compound & space group & case & functional & result \\
\hline
CaCePt$_{4}$ & F$\bar{4}$3m & - & DFT (r2SCAN) & 450 nm reflectance 53 %; 550 nm reflectance 54 %; 633 nm reflectance 58 %; 650 nm reflectance 58 % \\
HfPdZn$_{4}$ & P4/mmm & neutral Pd-on-Zn antisite (13-fold site), 24-atom supercell & HSE03 & D(E) averaged from about 0.4 eV below to about 0.4 eV above E$_{F}$ 0.414 states/eV per atom \\
WFe$_{2}$Pt & P4/mmm & - & DFT (r2SCAN) & heat of formation 0.0 eV per atom \\
SrMgAgGe$_{2}$ & I$\bar{4}$m2 & - & DFT (r2SCAN) & DOS at E$_{F}$ 0.22 per eV per atom \\
AgNiSbS$_{3}$ & P2$_{1}$2$_{1}$2$_{1}$ & F-for-S substitution, Wyckoff site 4a, x = 0.16, y = 0.12, z = 0.91 & r²SCAN with HSE06 band edges & E$_{ZPL}$ (hole capture, initial charge 0) 0.95 eV; reorganization energy for hole capture by the q = 0 defect 0.20 eV; avg. phonon energy (h⁺ capture at q = 0) 31 meV; Huang–Rhys factor (lower bound) for hole capture in the 0 charge state 6.4; ΔE$_{b}$ (classical, nonradiative hole capture, q = 0) 0.69 eV; PL band maximum ħω_max for radiative capture of a VBM hole in charge state 0 0.75 eV \\
face-centered cubic elemental rhodium & - & - & DFT (r2SCAN) & imaginary dielectric function ε$_{2}$ (interband only) at 0.5 eV 80; imaginary dielectric function ε$_{2}$ (interband only) at 0.75 eV 60; imaginary dielectric function ε$_{2}$ (interband only) at 1 eV 58; imaginary dielectric function ε$_{2}$ (interband only) at 1.25 eV 54; imaginary dielectric function ε$_{2}$ (interband only) at 1.5 eV 48; imaginary dielectric function ε$_{2}$ (interband only) at 2 eV 30 \\
AcOCl (actinium oxychloride) & P4/nmm & - & DFT (r2SCAN) & electric field gradient (EFG) V$_{zz}$ at actinium nuclei 12.4 ×10²¹ V/m²; Ac quadrupolar asymmetry parameter η$_{Q}$ 0.00; electric field gradient (EFG) V$_{zz}$ at oxygen nuclei 0.31 ×10²¹ V/m²; O quadrupolar asymmetry parameter η$_{Q}$ 0.00; modulus of the oxygen nuclear quadrupole coupling e²Qq/h 0.192 MHz; highest nuclear quadrupole resonance frequency of oxygen 0.058 MHz \\
Ga$_{8}$As$_{7}$P & F$\bar{4}$3m & - & DFT (r2SCAN) & energy offset between the first and second valence bands 0.00 eV \\